DFT results

According to r2SCAN meta-GGA, triclinic Mn2Cr13S20 (manganese chromium sulfide) [P-1] has an energy above the convex hull of 16 meV per atom, an E_coh per atom of 4.21 eV per atom, an electronic DOS g(EF) of 0.12 per eV per atom, a band-structure Sommerfeld coefficient γ_band of 9.8 mJ/(mol K²) and a mass per unit volume of 3.97 g/cm3.
According to r2SCAN meta-GGA, tetragonal ZrIn3 intermetallic [I4/mmm] has an energy above the convex hull of 0.0 meV per atom, an E_coh per atom of 3.56 eV per atom, an electronic DOS g(EF) of 0.32 per eV per atom, a band-structure Sommerfeld coefficient γ_band of 3.04 mJ/(mol K²) and a mass per unit volume of 8.08 g/cm3.
According to r2SCAN meta-GGA, hexagonal MgAuAs (magnesium gold arsenide) [P63/mmc] has an energy above the convex hull of 220 meV per atom, an E_coh per atom of 2.93 eV per atom, an electronic DOS g(EF) of 0.15 per eV per atom, a band-structure Sommerfeld coefficient γ_band of 1.11 mJ/(mol K²), a mass per unit volume of 8.27 g/cm3 and a heat of formation with spin-orbit effects included of -0.279 eV per atom.
According to r2SCAN meta-GGA, hexagonal TiWRh6 intermetallic [P-6m2] has an energy above the convex hull of 0.0 meV per atom, an E_coh per atom of 6.15 eV per atom, an electronic DOS g(EF) of 0.63 per eV per atom, a band-structure Sommerfeld coefficient γ_band of 11.84 mJ/(mol K²), a mass per unit volume of 12.61 g/cm3 and a heat of formation with spin-orbit effects included of -0.480 eV per atom.
According to r2SCAN meta-GGA, orthorhombic LaIr2Ge4 (lanthanum iridium germanide) [Pnma] has an energy above the convex hull of 41 meV per atom, an E_coh per atom of 5.44 eV per atom, an electronic DOS g(EF) of 0.27 per eV per atom, a band-structure Sommerfeld coefficient γ_band of 4.48 mJ/(mol K²), a mass per unit volume of 10.7 g/cm3 and a heat of formation with spin-orbit effects included of -0.615 eV per atom.
According to r2SCAN+rVV10, monoclinic Y6Sb5S [C2/m] has an energy above the convex hull of 16 meV per atom, an E_coh per atom of 5.13 eV per atom, an electronic DOS g(EF) of 0.19 per eV per atom, a band-structure Sommerfeld coefficient γ_band of 5.3 mJ/(mol K²), a mass per unit volume of 5.78 g/cm3 and a heat of formation with spin-orbit effects included of -1.540 eV per atom.
At the r2SCAN meta-GGA level, orthorhombic Sc4Mo3 intermetallic [Cmme] shows an energy above the convex hull of 99 meV per atom, an E_coh per atom of 4.62 eV per atom, an electronic DOS g(EF) of 0.81 per eV per atom, a band-structure Sommerfeld coefficient γ_band of 13.37 mJ/(mol K²) and a mass per unit volume of 5.49 g/cm3.
According to r2SCAN meta-GGA, orthorhombic Pd2HfSn intermetallic [Pmmn] has an energy above the convex hull of 53 meV per atom, an E_coh per atom of 5.17 eV per atom, an electronic DOS g(EF) of 0.31 per eV per atom, a band-structure Sommerfeld coefficient γ_band of 2.96 mJ/(mol K²), a mass per unit volume of 12.01 g/cm3 and a heat of formation with spin-orbit effects included of -0.706 eV per atom.
At the r2SCAN meta-GGA level, Ca3AgSn2 [Pnma] shows an energy above the convex hull of 38 meV per atom, an E_coh per atom of 3.23 eV per atom, an electronic DOS g(EF) of 0.41 per eV per atom, a band-structure Sommerfeld coefficient γ_band of 5.82 mJ/(mol K²), a mass per unit volume of 4.52 g/cm3 and a heat of formation with spin-orbit effects included of -0.629 eV per atom.
At the r2SCAN meta-GGA level, tetragonal La2MnCu3Ge4 (lanthanum manganese copper germanide) [P-4m2] shows an energy above the convex hull of 30 meV per atom, an E_coh per atom of 4.41 eV per atom, an electronic DOS g(EF) of 0.23 per eV per atom, a band-structure Sommerfeld coefficient γ_band of 5.5 mJ/(mol K²) and a mass per unit volume of 7.28 g/cm3.
According to r2SCAN meta-GGA, monoclinic La3Pt2Zn4 intermetallic [C2/m] has an energy above the convex hull of 18 meV per atom, an E_coh per atom of 3.99 eV per atom, an electronic DOS g(EF) of 0.64 per eV per atom, a band-structure Sommerfeld coefficient γ_band of 13.68 mJ/(mol K²), a mass per unit volume of 8.79 g/cm3 and a heat of formation with spin-orbit effects included of -0.755 eV per atom.
At the r2SCAN meta-GGA level, orthorhombic ErNiSi2 (erbium nickel silicide) [Cmcm] shows an energy above the convex hull of 0.0 meV per atom, an electronic DOS g(EF) of 0.33 per eV per atom, a band-structure Sommerfeld coefficient γ_band of 3.08 mJ/(mol K²) and a mass per unit volume of 7.43 g/cm3.
At the r2SCAN meta-GGA level, tetragonal YPt6In intermetallic [P4/mmm] shows an energy above the convex hull of 0.0 meV per atom, an E_coh per atom of 5.83 eV per atom, an electronic DOS g(EF) of 0.73 per eV per atom, a band-structure Sommerfeld coefficient γ_band of 13.76 mJ/(mol K²), a mass per unit volume of 17.09 g/cm3 and a heat of formation with spin-orbit effects included of -0.709 eV per atom.
At the r2SCAN+rVV10 level, orthorhombic CsCrPuS3 (cesium chromium plutonium sulfide) [Cmcm] shows an energy above the convex hull of 41 meV per atom, an E_coh per atom of 4.49 eV per atom, an electronic DOS g(EF) of 0.37 per eV per atom, a band-structure Sommerfeld coefficient γ_band of 5.28 mJ/(mol K²), a mass per unit volume of 5.27 g/cm3 and a heat of formation with spin-orbit effects included of -1.570 eV per atom.
According to r2SCAN meta-GGA, La5Ga2Ge [I4/mcm] has an energy above the convex hull of 19 meV per atom, an E_coh per atom of 4.29 eV per atom, an electronic DOS g(EF) of 0.72 per eV per atom, a band-structure Sommerfeld coefficient γ_band of 13.52 mJ/(mol K²) and a mass per unit volume of 6.39 g/cm3.
According to r2SCAN meta-GGA, tetragonal Ca2ScPt7As3 (calcium scandium platinum arsenide) [I-4m2] has an energy above the convex hull of 0.0 meV per atom, an E_coh per atom of 5.36 eV per atom, an electronic DOS g(EF) of 0.30 per eV per atom, a band-structure Sommerfeld coefficient γ_band of 9.1 mJ/(mol K²), a mass per unit volume of 11.99 g/cm3 and a heat of formation with spin-orbit effects included of -0.970 eV per atom.
At the r2SCAN meta-GGA level, Fe3Ga [Immm] shows an energy above the convex hull of 25 meV per atom, an E_coh per atom of 4.31 eV per atom, an electronic DOS g(EF) of 0.48 per eV per atom, a band-structure Sommerfeld coefficient γ_band of 4.48 mJ/(mol K²) and a mass per unit volume of 8.05 g/cm3.
At the r2SCAN meta-GGA level, cubic TaCo2Zn intermetallic [Fm-3m] shows an energy above the convex hull of 0.0 meV per atom, an E_coh per atom of 4.94 eV per atom, an electronic DOS g(EF) of 0.27 per eV per atom, a band-structure Sommerfeld coefficient γ_band of 2.56 mJ/(mol K²), a mass per unit volume of 11.76 g/cm3 and a heat of formation with spin-orbit effects included of -0.218 eV per atom.
At the r2SCAN meta-GGA level, monoclinic MgGa2As2 (magnesium gallium arsenide) [P2/m] shows an energy above the convex hull of 105 meV per atom, an E_coh per atom of 3.03 eV per atom, an electronic DOS g(EF) of 0.05 per eV per atom, a band-structure Sommerfeld coefficient γ_band of 0.55 mJ/(mol K²) and a mass per unit volume of 4.96 g/cm3.
At the r2SCAN+rVV10 level, SnSb3Se6 [P21/m] shows an energy above the convex hull of 59 meV per atom, an E_coh per atom of 3.08 eV per atom, an electronic DOS g(EF) of 0.31 per eV per atom, a band-structure Sommerfeld coefficient γ_band of 7.4 mJ/(mol K²), a mass per unit volume of 5.78 g/cm3 and a heat of formation with spin-orbit effects included of -0.263 eV per atom.
At the r2SCAN meta-GGA level, orthorhombic Zr4PtN2 (zirconium platinum nitride) [Cmcm] shows an energy above the convex hull of 28 meV per atom, an E_coh per atom of 6.93 eV per atom, an electronic DOS g(EF) of 0.48 per eV per atom, a band-structure Sommerfeld coefficient γ_band of 7.91 mJ/(mol K²), a mass per unit volume of 8.85 g/cm3 and a heat of formation with spin-orbit effects included of -1.499 eV per atom.
At the r2SCAN meta-GGA level, cubic ZrCoIrGa intermetallic [F-43m] shows an energy above the convex hull of 35 meV per atom, an E_coh per atom of 5.76 eV per atom, an electronic DOS g(EF) of 0.29 per eV per atom, a band-structure Sommerfeld coefficient γ_band of 2.76 mJ/(mol K²), a mass per unit volume of 11.33 g/cm3 and a heat of formation with spin-orbit effects included of -0.656 eV per atom.
According to r2SCAN meta-GGA, hexagonal SrLa5In3 intermetallic [P-62m] has an energy above the convex hull of 1 meV per atom, an E_coh per atom of 3.68 eV per atom, an electronic DOS g(EF) of 0.43 per eV per atom, a band-structure Sommerfeld coefficient γ_band of 9.00 mJ/(mol K²) and a mass per unit volume of 6.17 g/cm3.
According to r2SCAN meta-GGA, Ho2Ni2Al [Immm] has an energy above the convex hull of 0.0 meV per atom, an electronic DOS g(EF) of 0.55 per eV per atom, a band-structure Sommerfeld coefficient γ_band of 6.50 mJ/(mol K²) and a mass per unit volume of 8.66 g/cm3.